r²SCAN+rVV10 predicts that InSnF3 (space group Cm) has an energy above hull (E_hull) of 97 meV atom⁻¹, a cohesive energy of the solid of 3.93 eV atom⁻¹, a volumetric mass density of 5.01 g cm⁻³ and an energy of formation including the spin-orbit interaction of -2.167 eV atom⁻¹. r²SCAN+rVV10 gives Sc(OH)Br2·5H2O (space group P-1) a me* of 2.40 m0. DFT-r2SCAN predicts that Y3SeS2 (space group P-3m1) has a distance between the nearest yttrium and sulfur atoms of 2.75 Å and a distance between the nearest yttrium and selenium atoms of 2.89 Å. DFT-PBEsol predicts that VZn (space group P4/nmm) has a mean atomic volume of 13.2 Å³/atom. r²SCAN+rVV10 predicts that C6H6CdINO3 (space group P-1) has an elastic stiffness constant C44 of 8.2 GPa, an elastic stiffness constant C55 of 6.0 GPa, an elastic stiffness constant C66 of 11.5 GPa, an elastic stiffness constant C14 of -0.5 GPa, an elastic stiffness constant C15 of 0.7 GPa and an elastic stiffness constant C16 of -1.6 GPa. DFT-HSE06 predicts that a F-on-S substitution (FS) in wurtz-stannite Cu2CdSiS4 (site 4b at 0.22 0.84 0.87) (remark: further charges may be stable) has a trap level Et − Ev (+1/-1) of 1.95 eV and a trap depth Ec − Et (+1/-1) of 0.38 eV. r²SCAN+rVV10 shifted to the HSE06 gap predicts that TlLaIn2Cl6 (space group R3) has an ordinary-ray index of refraction at a wavelength of 589 nm of 2.08 and a c-axis refractive index at 589 nm of 2.15. r²SCAN+rVV10 predicts that R-3m RbErO2(10-11) on C2/m MgMoO4(110) has an interfacial work of separation of 0.794 J/m^2, a d_min (film–substrate) of 2.05 Å and an interface dipole potential step ΔV of -3.17 eV. DFT-r2SCAN gives FeNi2 (space group Pmma) a bulk modulus B of 206 GPa. mBEEF gives Na2US3 (space group C2/m) (remark: doubtful: the cell isn't fully relaxed) a calculated band-gap energy of 0.00 eV. DFT-r2SCAN gives TiCr2Si6 (space group C222) a mean atomic volume of 12.4 Å³/atom. r²SCAN+rVV10 with HSE06 band edges predicts that the cubic CaF2(110)/orthorhombic InPO4(001) interface has a valence band step from the substrate to the film of -3.33 eV and a conduction band step from the substrate to the film of 1.64 eV.